According to r²SCAN+rVV10, Ag2ReCl6 (R-3) has a net moment of 0.00 μB per atom.